{"formula": "Y5Ni2Al3", "sg": "#63", "xc": "r2SCAN", "unit cell volume (Z = 4) [Å³]": 912.4}
{"formula": "MgBe2Si2", "sg": "#139", "xc": "r2SCAN", "unit-cell volume (10 atoms) [Å³]": 139.7}
{"formula": "ErGa2", "sg": "#191", "xc": "PBEsol", "unit cell volume (Z = 1) [Å³]": 58.30, "volume per atom [Å³]": 19.43}
{"formula": "KRb3Sr4BiAs3", "sg": "#107", "xc": "r2SCAN+SOC", "unit cell volume (24 atoms) [Å³]": 995.3}
{"formula": "Ti6WO12", "sg": "#148", "xc": "MACE-MPA-0 (machine-learned potential)", "unit-cell volume (hexagonal axes) [Å³]": 611.2, "number of atoms in the cell": 57, "volume per atom [Å³]": 10.72}
{"formula": "Ca2LaInTe4", "sg": "#10", "xc": "r2SCAN+rVV10", "unit cell volume [Å³]": 271.4, "number of atoms in the cell": 8}
{"formula": "AgInSe2", "sg": "Pmn21", "xc": "HSE06", "unit cell volume [Å³]": 229.2, "number of atoms in the cell": 8}
{"formula": "MgLu2O4", "sg": "#74", "xc": "PET-OMAD-S (machine-learned potential)", "unit cell volume (28 atoms) [Å³]": 364.6, "volume per atom [Å³]": 13.02}
{"formula": "CSi3", "sg": "#10", "xc": "PET-OMAD-S (machine-learned potential)", "cell volume (8 atoms) [Å³]": 107.8}
{"formula": "LuPt", "sg": "#62", "xc": "r2SCAN", "cell volume [Å³]": 165.6, "number of formula units Z": 4, "volume per atom [Å³]": 20.70}
{"formula": "NiSnO3", "sg": "#148", "xc": "r2SCAN+U", "volume of the unit cell (hexagonal axes) [Å³]": 334.8, "number of atoms in the cell": 30, "volume per atom [Å³]": 11.16}
{"formula": "CoNi3Se4", "sg": "#215", "xc": "r2SCAN", "volume of the conventional unit cell (8 atoms) [Å³]": 149.1}
{"formula": "MgIr2Sn2", "sg": "#59", "xc": "r2SCAN", "unit cell volume (Z = 2) [Å³]": 188.0}
{"formula": "MgZnTe2", "sg": "#160", "xc": "PBEsol", "unit cell volume (hexagonal axes) [Å³]": 367.1, "number of atoms in the cell": 12, "volume per atom [Å³]": 30.59}
{"formula": "ZrTaC", "sg": "F-43m", "xc": "r2SCAN", "cell volume V (48 atoms) [Å³]": 737.8, "volume per atom [Å³]": 15.37}
{"formula": "SnSi2O6", "sg": "C222", "xc": "LDA", "unit cell volume (18 atoms) [Å³]": 287.1, "volume per atom [Å³]": 15.95}